Simulation summary

| Formula | Symmetry | Theory | Result |
|---|---|---|---|
| Ta2NiS5 | Cmcm | r²SCAN+rVV10 | conventional cell volume 630.4 Å³; number of atoms in the cell 32 |
| trigonal PbCd<sub>5</sub>Se<sub>4</sub>Te<sub>2</sub> | P3m1 | SG4 | unit cell volume 382.1 Å³; number of formula units Z 1; volume per atom 31.84 Å³ |
| BaVO3 | C2221 | r²SCAN+U | unit cell volume (Z = 12) 774.0 Å³; volume per atom 12.90 Å³ |
| monoclinic NaHTe | P2<sub>1</sub>/m | DFT-LDA | unit cell volume (6 atoms) 130.2 Å³ |
| rhombohedral InGa<sub>2</sub>Al<sub>3</sub>Sb<sub>6</sub> | R3 | PET-OMAD-S+D3(BJ) (machine-learned potential) | unit cell volume (hexagonal axes) 1033 Å³; number of atoms in the cell 36; volume per atom 28.71 Å³ |
| L12 Pd<sub>3</sub>Au | Pm-3m | EAM (force field) | unit cell volume (Z = 1) 61.09 Å³ |
| tetragonal Ag2FeCuAs2O8 | #81 | DFT (PBEsol) | volume of the conventional unit cell 192.2 Å³; number of formula units Z 1 |
| MoTlOCl4 | C2 | r²SCAN+rVV10 | volume of the conventional unit cell 329.5 Å³; number of formula units Z 2 |
| tetragonal WPd<sub>5</sub>Ag<sub>2</sub> | I4/mmm | r2SCAN meta-GGA | unit cell volume (16 atoms) 247.5 Å³; volume per atom 15.47 Å³ |
| orthorhombic In<sub>3</sub>GaAl<sub>2</sub>Sb<sub>6</sub> | Pmm2 | SevenNet-0 (machine-learned potential) | cell volume (Z = 1) 399.9 Å³ |
| orthorhombic SnGeSi<sub>2</sub>O<sub>8</sub> | Immm | LAK | cell volume 224.3 Å³; number of formula units Z 2; volume per atom 9.344 Å³ |
| La3Ag3Al2 | Pmm2 | r2SCAN meta-GGA | cell volume (8 atoms) 200.7 Å³; volume per atom 25.09 Å³ |
| orthorhombic Ra<sub>2</sub>HgBi<sub>2</sub> | Ibam | r²SCAN+rVV10 | volume of the conventional unit cell 842.6 Å³; number of atoms in the cell 20 |
| orthorhombic Si<sub>4</sub>SnGe<sub>3</sub> | Fmm2 | GFN1-xTB (tight binding) | unit cell volume 760.6 Å³; number of atoms in the cell 32; volume per atom 23.77 Å³ |
| triclinic Cs<sub>3</sub>Mo<sub>6</sub>O<sub>2</sub>(PO<sub>4</sub>)<sub>2</sub>(P<sub>2</sub>O<sub>7</sub>)<sub>4</sub> | P-1 | r²SCAN+U | cell volume V 851.6 Å³; number of atoms in the cell 57 |
| orthorhombic Cs<sub>2</sub>CaFeZr<sub>2</sub>F<sub>14</sub> | Amm2 | r²SCAN+U | unit-cell volume (40 atoms) 647.6 Å³ |
| rhombohedral palladium monotelluride (PdTe) | R-3m | PBE+D3(BJ) | volume of the conventional unit cell (hexagonal axes) 263.7 Å³; number of formula units Z 6 |
| InBPSb | P-4m2 | PET-MAD-S 1.6 (machine-learned potential) | unit-cell volume 167.2 Å³; number of atoms in the cell 8 |
| hexagonal Ti<sub>12</sub>In<sub>5</sub>C<sub>8</sub> | P-6m2 | r2SCAN meta-GGA | volume of the conventional unit cell 346.0 Å³; number of formula units Z 1; volume per atom 13.84 Å³ |
| rhombohedral GaSiP | R3m | optB88-vdW | volume of the conventional unit cell (hexagonal axes) 375.2 Å³; number of atoms in the cell 18 |
| CuInC2O6 | R-3 | DFT (PBEsol) | unit cell volume (hexagonal axes, 30 atoms) 309.6 Å³ |
| cubic MnFeRuSi | F-43m | r2SCAN meta-GGA | cell volume 191.5 Å³; number of formula units Z 4 |
| Zr2Ir2Si | C2/m | DFT (PBE) | volume of the conventional unit cell 353.0 Å³; number of atoms in the cell 20 |
| Y2Fe5Ni3B2 | P6mm | r2SCAN meta-GGA | unit cell volume 154.7 Å³; number of atoms in the cell 12 |
| cubic Rh<sub>2</sub>FeIn | Fm-3m | r2SCAN meta-GGA | unit-cell volume 239.0 Å³; number of atoms in the cell 16; volume per atom 14.94 Å³ |
| Mn2Co5Sn | Cmmm | r2SCAN meta-GGA | unit-cell volume 200.6 Å³; number of atoms in the cell 16; volume per atom 12.54 Å³ |
| monoclinic PtPd<sub>3</sub>Ge<sub>2</sub>Si<sub>2</sub> | Pm | DFT (PBEsol) | volume of the unit cell (Z = 1) 122.3 Å³ |
| orthorhombic Ca<sub>3</sub>SbP | Cmcm | r²SCAN+rVV10 | cell volume (20 atoms) 594.6 Å³ |
| rhombohedral beryllium selenide (BeSe) | R3m | HSEsol | conventional cell volume (hexagonal axes, 30 atoms) 502.8 Å³ |
| SrZnSn2 | P21/m | r2SCAN meta-GGA | volume of the unit cell (Z = 2) 218.6 Å³ |
| Y2AuCu | Pmc21 | PET-MAD-S 1.6 (machine-learned potential) | cell volume (Z = 2) 182.5 Å³ |
| wurtzite boron phosphide | - | DFT-LDA | cell volume V (Z = 2) 45.52 Å³; volume per atom 11.38 Å³ |